Computed values

[MACE-MPA-0 (machine-learned potential)] NaBaSrO6I (space group R3): volume of the unit cell (hexagonal axes, Z = 3) = 554.2 Å³
[DFT-r2SCAN] Nb2B3 (space group Cmcm): cell volume = 201.6 Å³, number of formula units Z = 4
[r2SCAN+rVV10] IrSF (space group P3m1): cell volume (Z = 1) = 45.65 Å³
[DFT-r2SCAN] Ni2Mn3O8 (space group P-1): unit cell volume (13 atoms) = 123.4 Å³